{"compound": "PtSrF6", "space_group": "R-3m", "method": "r²SCAN", "shear elastic modulus [GPa]": 24, "elastic modulus [GPa]": 65}
{"compound": "RbAuBr4 (rubidium tetrabromoaurate)", "space_group": "P21/c", "method": "r²SCAN", "shear elastic modulus [GPa]": 5, "elastic modulus [GPa]": 12}
{"compound": "SnCu2Tl2Se4", "space_group": "P42/mcm", "method": "r²SCAN+rVV10", "shear elastic modulus [GPa]": 9.1, "elastic modulus [GPa]": 25}
{"compound": "CdNiSb2", "space_group": "P-3m1", "system": "spin-paired calculation", "method": "r²SCAN", "shear elastic modulus [GPa]": 28, "elastic modulus [GPa]": 75}
{"compound": "perovskite SrHfS3", "space_group": "Pnma", "method": "r²SCAN+rVV10", "shear elastic modulus [GPa]": 44, "elastic modulus [GPa]": 112}
{"compound": "NiHf2", "space_group": "I4/mcm", "method": "r²SCAN", "shear elastic modulus [GPa]": 24, "elastic modulus [GPa]": 67}
{"compound": "TiPO4", "space_group": "I41/amd", "method": "r²SCAN", "shear elastic modulus [GPa]": 87, "elastic modulus [GPa]": 222}
{"compound": "Tl6ZrSi2F18", "space_group": "P-31m", "method": "r²SCAN", "shear elastic modulus [GPa]": 10, "elastic modulus [GPa]": 27}
{"compound": "YAH (yttrium orthoaluminate)", "method": "GGA-PBE", "shear elastic modulus [GPa]": 83, "elastic modulus [GPa]": 215}
{"compound": "UOCl4", "space_group": "I4/m", "method": "r²SCAN+rVV10", "shear elastic modulus [GPa]": 13, "elastic modulus [GPa]": 33}
{"compound": "InNdBaO4", "space_group": "Cmcm", "method": "r²SCAN", "shear elastic modulus [GPa]": 55.7, "elastic modulus [GPa]": 145}
{"compound": "Cu2LuGdGe2", "space_group": "Pmn21", "method": "r²SCAN", "shear elastic modulus [GPa]": 55, "elastic modulus [GPa]": 138}